At the r²SCAN level, TiFe4Be8 [I4/mmm, No. 139] shows a formation energy of -0.17 eV per atom. According to mBEEF, LaYCu2In6 [Amm2, No. 38] (remark: doubtful: it includes the strain energy of another functional's geometry) has a formation energy of -0.44 eV per atom. At the r²SCAN level, NiRh18Zn10B8 [P4/mbm, No. 127] shows a formation energy of -0.44 eV per atom. According to DFT-LDA, InAl4NAs4 [R3m] has a formation energy of -0.40 eV per atom.